Crystal; Symmetry; Theory; Result
Mg3Sn5O8; P4mm; r²SCAN+rVV10; unit cell volume (16 atoms) 265.0 Å³
orthorhombic AgCuAuI2Br2; #40; r²SCAN; "cell volume 868.7 Å³; number of atoms in the cell 28; volume per atom 31.02 Å³"
monoclinic KNa2TlBr2Cl2; #10; PBEsol; "conventional cell volume 228.0 Å³; number of formula units Z 1"
Cu2ZnWO5; P4/n; r²SCAN; volume of the conventional unit cell (18 atoms) 225.5 Å³
hexagonal ScZn2; #189; HSE06; unit-cell volume (9 atoms) 157.6 Å³
monoclinic Y2Ti4Ga3N3; #15; r²SCAN; volume of the unit cell (48 atoms) 695.0 Å³
tetragonal Mg4IrCu; #97; LDA; "conventional cell volume 206.7 Å³; number of formula units Z 2"
hexagonal Ta2Mo3N5; #187; HSE06; unit cell volume (Z = 1) 102.1 Å³
cubic LaGa6; #221; r²SCAN; "unit cell volume (Z = 1) 196.8 Å³; volume per atom 28.11 Å³"
monoclinic NaBS4O14; #14; r²SCAN; "unit cell volume 1142 Å³; number of formula units Z 4"
monoclinic CdGe2I6; #12; LDA; "unit-cell volume 602.1 Å³; number of formula units Z 2"
Sc2YAl2N5; R-3m; PBEsol; "volume of the unit cell (hexagonal axes) 319.3 Å³; number of formula units Z 3"
Ti6CuTe2; P-62m; r²SCAN; "unit cell volume 158.4 Å³; number of formula units Z 1"
monoclinic PbWS2Se2; #10; rev-vdW-DF2; "cell volume V 138.1 Å³; number of formula units Z 1"
monoclinic Sr2ZrPbO6; #14; r²SCAN; "unit cell volume 286.4 Å³; number of atoms in the cell 20"
rhombohedral Bi2Te2S; #160; PBE+D3(BJ); unit cell volume (hexagonal axes, Z = 3) 458.1 Å³